Simulation summary

Rb2Ca2SbBi (P4mm)
functional: LDA
volume per atom: 38.5 A^3/atom

UFe4Si4 (I4/m), +3.6% biaxial strain in the (001) plane, other dimensions held
functional: HISS
remark: not the ground state
calculated bandgap: 0.00 eV

Ca2Ir3Al (P6_3/mmc)
functional: r²SCAN
shear modulus G: 46.1 GPa
E-modulus: 124 GPa
ν: 0.35
density: 10.7 g/cm³
bulk modulus of elasticity: 138 GPa
A_U: 0.39

CuHfF6 (R-3)
functional: vdW-DF-cx
net spin moment: 0.12 μB per atom